DFT results

## Ti-Cu compound TiCu (space group P-6m2, hexagonal)
GGA-PBEsol results
cell volume (Z = 1): 27.63 Å³